Formula	Symmetry	System	Method	Result
B1 Li2 N2 Rb1	I4/mmm	on the lattice of KLi2BN2	DFT (PBEsol)	frequency of the lowest Γ-point optical mode (negative values denote imaginary frequencies) 117.7 1/cm; orientationally averaged electronic relative permittivity εr,∞ 3.841; directionally averaged long-wavelength refractive index 1.960; signed birefringence (nε − nω) 0.186
Al1 Mn1 Os1	P4/nmm	+2% uniaxial strain along [100], other dimensions held	HSE06 hybrid DFT	frequency of the lowest Γ-point optical mode (negative values denote imaginary frequencies) 122.5 1/cm
Co1 Ge1 Ir1 Mn1	F-43m	at 3 GPa	r2SCAN meta-GGA	frequency of the lowest Γ-point optical mode (negative values denote imaginary frequencies) 185.5 1/cm
Al2 N1 P1	R3m	at 2.5 GPa	r2SCAN meta-GGA	frequency of the lowest Γ-point optical mode (negative values denote imaginary frequencies) 161.3 1/cm
C3 Si2 Ta1	P3m1	-1% uniaxial strain along [0001]	HSE06 hybrid DFT	frequency of the lowest Γ-point optical mode (negative values denote imaginary frequencies) 54.88 1/cm
O1 Pb1	P63/mmc	-	DFT (PBEsol)	frequency of the lowest Γ-point optical mode (negative values denote imaginary frequencies) -182.5 1/cm
Mg3Zn2O5	C2/m	+0.75% biaxial strain in the (010) plane	MACE-MPA-0 (machine-learned potential)	frequency of the lowest Γ-point optical mode (negative values denote imaginary frequencies) 125.2 1/cm
C1 Ge8 Pb1	R3m	-	r2SCAN meta-GGA	frequency of the lowest Γ-point optical mode (negative values denote imaginary frequencies) 32.25 1/cm
Be4Te3O	P-43m	-	DFT (PBEsol)	frequency of the lowest Γ-point optical mode (negative values denote imaginary frequencies) 96.40 1/cm
Pt5SnP	P4/mmm	-	DFT (PBEsol)	frequency of the lowest Γ-point optical mode (negative values denote imaginary frequencies) 53.18 1/cm
PbSi6C7	I-4m2	-	r2SCAN meta-GGA	frequency of the lowest Γ-point optical mode (negative values denote imaginary frequencies) 90.26 1/cm; lattice thermal conductivity (κxx + κyy + κzz)/3 at 300 K 144.5 W m⁻¹ K⁻¹; κ_lat ⊥ c at 300 K 195.8 W m⁻¹ K⁻¹; average κL at 300 K (isotopically pure) 158.0 W m⁻¹ K⁻¹
Li3 S3 Te1 V1	R3m	-	DFT (PBEsol)	frequency of the lowest Γ-point optical mode (negative values denote imaginary frequencies) 49.45 1/cm; orientationally averaged electronic relative permittivity εr,∞ 3.837; directionally averaged long-wavelength refractive index 1.959
SnB2ZrS3O3	P1	on the lattice of PbB2ZrS3O3	r2SCAN meta-GGA	frequency of the lowest Γ-point optical mode (negative values denote imaginary frequencies) 66.29 1/cm; orientationally averaged electronic relative permittivity εr,∞ 5.536; directionally averaged long-wavelength refractive index 2.353
C3 Hf1 N3 V5	P3m1	-	DFT (PBEsol)	frequency of the lowest Γ-point optical mode (negative values denote imaginary frequencies) 68.22 1/cm; basal-plane ρe-ph at 300 K 63.09 uOhm cm; c-axis electron-phonon resistivity at 300 K 154.2 uOhm cm; electron-phonon coupling constant λ 1.514; electronic mean free path at T = 300 K 2.779 nm
NiCuTe	F-43m	at 20 GPa	DFT-LDA	frequency of the lowest Γ-point optical mode (negative values denote imaginary frequencies) 178.2 1/cm
As2 Ca1 Zn2	P-3m1	-1% biaxial strain in the (0001) plane	DFT (PBEsol)	frequency of the lowest Γ-point optical mode (negative values denote imaginary frequencies) 64.70 1/cm; lattice thermal conductivity (κxx + κyy + κzz)/3 at 300 K 4.771 W m⁻¹ K⁻¹; κ_lat ⊥ c at 300 K 5.555 W m⁻¹ K⁻¹; lattice thermal conductivity κL along c at 300 K 3.202 W m⁻¹ K⁻¹; average κL at 300 K (isotopically pure) 4.819 W m⁻¹ K⁻¹